Calculated properties

crystal, space group, case, method, remark, result, experiment
MoP, "I4_1md, No. 109", -, r2SCAN, -, superconducting temperature at other mu star (0.10) 5.1 K; superconducting temperature at other mu star (0.16) 1.9 K, -
CHgN2, "I-42d, No. 122", -, r2SCAN, -, formation energy 0.43 eV per atom, "CHgN2 (phase not stated): formation enthalpy = 276 kJ/mol, or 0.715 eV/atom (298 K)"
R-3m Sb2Te3(0001) on I4/mmm Ca4P2O(001), -, -, r²SCAN+rVV10 with HSE06 band edges, -, valence offset (film less substrate) 0.211 eV; conduction offset (film less substrate) -1.61 eV, -
BaAgAu2In, I-4m2, -, r2SCAN, -, field gradient Vzz (In) -7.56 ×10²¹ V/m²; field gradient's asymmetry (In) 0.00; quadrupole coupling size (In) 141 MHz; highest NQR line (In) 23.5 MHz, -
Co3IrZr2, "R-3m, No. 166", -, r2SCAN, -, volume 14.9 Å³ per atom, -
AlNi14Ta, "P4/mmm, No. 123", -, r2SCAN, -, magnetisation 0.43 T; spin polarisation at Fermi level -77 %, -
K2Te, "Fm-3m, No. 225", -, r²SCAN and r²SCAN+rVV10, -, electronic permittivity 3.24; ionic permittivity 2.17; refractive index 1.80; birefringence 0.000; reflectance below the gap 0.082; electronic polarisability 13.7 Å³ per formula unit, -
amorphous Zr62Ni21Cu17 (at.%), -, -, r2SCAN, a learned potential made the glass; not converged, thermopower at 300 K 1.7 μV/K, -
Bi2GeSe2Te2, "R-3m, No. 166", under an applied pressure of 6 GPa, PBEsol, doubtful, density of states within about 0.2 eV of the Fermi level 0.389 states/eV per atom, -
Nb2O7Sr2, "C2/m, No. 12", lattice fixed to that of Ca2Nb2O7, r2SCAN, -, calculated band gap 4.66 eV, "unstrained Nb2O7Sr2 (layered perovskite, Cmc21): band gap = 3.9 eV"
Al2FeMn, "Cmmm, No. 65", -, r2SCAN, -, bulk modulus 119 GPa, -
crystalline Mo3Ni on amorphous ZrO2 with 2 O/nm² between them, -, -, r²SCAN with HSE06 band edges, a learned potential made the glass; doubtful, hole barrier 3.828 eV, -